monoclinic Ce2K2MgSe6 in C2/m, #12; r2SCAN+rVV10; VB1–VB2 splitting 0.00 eV
monoclinic ordered WTe0.5Se1.5 in Pm, #6; r2SCAN+rVV10; Se 4p PDOS per atom integrated over occupied states 4.3; occupied Se 4p band center relative to the Fermi level -3.66 eV